Calculated properties

Ca2ZnSnF8 (space group P2/m) by r²SCAN -> heat of formation -3.27 eV atom⁻¹